First-principles data

crystal, space group, method, net moment [μB/atom]
monoclinic BaTeO₃ (barium tellurite), P2₁/m, HSEsol, 0.00
cubic VCo, Pm3̄m, r2SCAN, 0.98
antiperovskite Sc₃PbB, -, r2SCAN, 0.00
Heusler Pd2HfAl, Fm-3m, PBE, 0.00
HfZrO₄ (hafnium zirconate), I4̄m2, PBEsol, 0.00
Sb, P6/mmm, PBE, 0.00
hexagonal La₃Ni₂IrAl₃, P6̄2m, r2SCAN, 0.00
trigonal Ag₂HfCl₆, P3̄1m, rev-vdW-DF2, 0.00